Computed values

| formula | space group | theory | result |
|---|---|---|---|
| CaZn11 | I41/amd, tetragonal | DFT-r2SCAN | cell volume V (48 atoms) 744.0 Å³ |
| Cd2OBr2 | I-4m2, tetragonal | DFT-r2SCAN | cell volume V (Z = 2) 263.2 Å³; volume per atom 26.32 Å³ |
| Na4CaCd3Zr2O10 | P-1, triclinic | DFT-HSE06 | cell volume V (Z = 1) 256.0 Å³; volume per atom 12.80 Å³ |
| NbIr8 | I4/mmm, tetragonal | DFT-PBEsol | cell volume V (Z = 2) 258.0 Å³; volume per atom 14.33 Å³ |
| BaLaAl2O6 | P4/mmm, tetragonal | DFT-r2SCAN | cell volume V 113.9 Å³; number of formula units Z 1; volume per atom 11.39 Å³ |
| RuAl3 | P42/mnm, tetragonal | DFT-r2SCAN | cell volume V (Z = 4) 276.2 Å³; volume per atom 17.26 Å³ |
| KLaNb2O6 | C2/m, monoclinic | DFT-PBEsol | cell volume V (Z = 2) 354.2 Å³ |
| Nb2S3 | P-31m, trigonal | DFT-PBEsol | cell volume V (20 atoms) 344.8 Å³ |
| Ni2In | Fd-3m, cubic | DFT-HSE06 | cell volume V (24 atoms) 326.9 Å³ |
| NaBeSi | P4/nmm, tetragonal | DFT-r2SCAN | cell volume V 102.8 Å³; number of formula units Z 2 |
| K2Ca2NpO6 | C2/m, monoclinic | r2SCAN+U | cell volume V (Z = 2) 378.6 Å³; volume per atom 17.21 Å³ |
| Mg2Si2P3Bi | C2, monoclinic | DFT-r2SCAN | cell volume V 372.2 Å³; number of atoms in the cell 16 |